Calculated properties

Calculations on the Zn(Li) defect in monoclinic Li4SeO5 [C2/c] (8f site, fractional coordinates 0.2, 0.34, 0.15) with r2SCAN with HSE06 band edges (remark: further charges may be stable) yield a transition level above valence band (+1/-1) of 3.35 eV and a transition level below conduction band (+1/-1) of 1.46 eV.
With r2SCAN+rVV10 with HSE06 band edges, we obtain for O on P's site in BaCaMgAsP [Cmc21] a transition level above valence band (+1/0) of 1.18 eV and a transition level below conduction band (+1/0) of 0.14 eV.
Calculations on the Hf(Li) defect in ferroelectric LiNbO3 with HSE06 hybrid DFT yield a transition level above valence band (+3/+2) of 4.15 eV and a transition level below conduction band (+3/+2) of 0.97 eV.
With r2SCAN with HSE06 band edges, we obtain for the Y(i) defect in orthorhombic YF3 a transition level above valence band (0/-1) of 9.15 eV, a transition level below conduction band (0/-1) of 1.10 eV, a transition level above valence band (-1/-2) of 9.46 eV, a transition level below conduction band (-1/-2) of 0.80 eV, a transition level above valence band (-2/-3) of 9.89 eV and a transition level below conduction band (-2/-3) of 0.37 eV.
With r2SCAN meta-GGA, we obtain for a nearest-neighbor In(Hf)–Y(Hf) pair in monoclinic HfO2 (remark: the host may rearrange around In_Hf–Y_Hf(0)) a transition level above valence band (0/-2) of 0.34 eV.
Calculations on Mg on Al's site in Al2SbAs [I-42d] with DD-RSH-CAM yield a transition level above valence band (0/-1) of 0.04 eV and a transition level below conduction band (0/-1) of 1.87 eV.
With DD-RSH-CAM, we obtain for interstitial Y in LaY7O12 [C2/c] (remark: further charges may be stable) a transition level above valence band (-2/-3) of 6.54 eV and a transition level below conduction band (-2/-3) of 0.38 eV.
With HSE06 hybrid DFT, we obtain for the Sn(i) defect in orthorhombic Ca2SnO4 [Pbam] (remark: further charges may be stable) a transition level above valence band (+4/+3) of 2.63 eV, a transition level below conduction band (+4/+3) of 1.90 eV, a transition level above valence band (+3/+2) of 2.64 eV, a transition level below conduction band (+3/+2) of 1.89 eV, a transition level above valence band (+2/+1) of 3.35 eV and a transition level below conduction band (+2/+1) of 1.18 eV.
Calculations on a nearest-neighbor Sn(Ge)–V(Si) pair in zinc-blende SiGe (atomically ordered alloy) with HSE06 hybrid DFT yield a transition level above valence band (+1/0) of 0.10 eV, a transition level below conduction band (+1/0) of 0.99 eV, a transition level above valence band (0/-1) of 0.42 eV, a transition level below conduction band (0/-1) of 0.67 eV, a transition level above valence band (-1/-2) of 0.65 eV and a transition level below conduction band (-1/-2) of 0.44 eV.
Calculations on a nearest-neighbor Al(Ga)–C(Ga) pair in wurtzite GaN with r2SCAN meta-GGA yield a transition level above valence band (+2/+1) of -0.24 eV.
Calculations on the V(Se) defect in tetragonal In2TeSe4 [I4/m] with DD-RSH-CAM yield a transition level above valence band (+2/0) of 0.71 eV, a transition level below conduction band (+2/0) of 1.48 eV, a transition level above valence band (0/-2) of 1.85 eV and a transition level below conduction band (0/-2) of 0.34 eV.
Calculations on Te vacancy in Ag2HgSiTe3Se [Cm] (site 2a at 0.32 0 0.79) with DD-RSH-CAM (remark: further charges may be stable) yield a transition level above valence band (+2/0) of 0.40 eV and a transition level below conduction band (+2/0) of 0.71 eV.
Calculations on the V(O) defect in monoclinic ZnTi(BO3)2 [P2_1/c] (crystallographic site 4e, x/a = 0.06, y/b = 0.67, z/c = 0.9) with HSE06 hybrid DFT (remark: further charges may be stable) yield a transition level above valence band (+2/+1) of 3.23 eV, a transition level below conduction band (+2/+1) of 1.16 eV, a transition level above valence band (+1/0) of 3.78 eV and a transition level below conduction band (+1/0) of 0.61 eV.
Calculations on the In(i) defect in orthorhombic AgInS2 [Pna2_1] with HSE06 hybrid DFT (remark: further charges may be stable) yield a transition level above valence band (+1/0) of 1.58 eV and a transition level below conduction band (+1/0) of 0.02 eV.
Calculations on the S(Se) defect in orthorhombic Ag2PSe3 [P2_12_12_1] (4a site at (0.24, 0.2, 0.79)) with HSE06 hybrid DFT yield a transition level above valence band (0/-2) of 1.83 eV and a transition level below conduction band (0/-2) of 0.05 eV.
With r2SCAN with HSE06 band edges, we obtain for Sr on Ag's site in AgMgGaF6 [P-31c] (remark: further charges may be stable) a transition level above valence band (+1/-1) of 4.04 eV and a transition level below conduction band (+1/-1) of 0.52 eV.
With r2SCAN+rVV10 with HSE06 band edges, we obtain for the F(S) defect in orthorhombic Bi2Se2S [Pnma] a transition level above valence band (+1/-1) of 1.41 eV and a transition level below conduction band (+1/-1) of 0.12 eV.
Calculations on the Ga(In) defect in orthorhombic InGaS3 [Cmc2_1] with HSE06 hybrid DFT yield a transition level above valence band (+2/0) of 0.28 eV and a transition level below conduction band (+2/0) of 2.49 eV.
With r2SCAN+rVV10 with HSE06 band edges, we obtain for the La(Hg) defect in cubic Hg3ZnS4 [P-43m] a transition level above valence band (+1/0) of 1.04 eV and a transition level below conduction band (+1/0) of 0.00 eV.
Calculations on the F(O) defect in trigonal BiB2O4F [P3_2] (3a site at (0.15, 0.59, 0.31)) with HSE06 hybrid DFT (remark: further charges may be stable) yield a transition level above valence band (+1/-1) of 4.22 eV and a transition level below conduction band (+1/-1) of 1.73 eV.
Calculations on the H(i) defect in rhombohedral KLaS2 [R-3m] with DD-RSH-CAM yield a transition level above valence band (+1/-1) of 2.81 eV and a transition level below conduction band (+1/-1) of 1.41 eV.
With r2SCAN with HSE06 band edges, we obtain for the Cr(Ta) defect in wolframite InTaO4 [P2/c] (remark: further charges may be stable) a transition level above valence band (+1/0) of 1.91 eV, a transition level below conduction band (+1/0) of 3.39 eV, a transition level above valence band (0/-1) of 2.32 eV, a transition level below conduction band (0/-1) of 2.98 eV, a transition level above valence band (-1/-2) of 3.19 eV and a transition level below conduction band (-1/-2) of 2.11 eV.
With HSE06 hybrid DFT, we obtain for the V(Si) defect in triclinic Rb2Li2SiO4 [P-1] (remark: further charges may be stable) a transition level above valence band (+2/+1) of 0.83 eV, a transition level below conduction band (+2/+1) of 4.90 eV, a transition level above valence band (+1/0) of 1.64 eV, a transition level below conduction band (+1/0) of 4.09 eV, a transition level above valence band (0/-1) of 2.74 eV and a transition level below conduction band (0/-1) of 2.99 eV.
Calculations on the Li(Mg) defect in trigonal Bi2Mg4O9 [P-3c1] (4d position, fractional coordinates 1/3, 2/3, 0.31) with HSE06 hybrid DFT yield a transition level above valence band (0/-1) of 1.00 eV and a transition level below conduction band (0/-1) of 1.85 eV.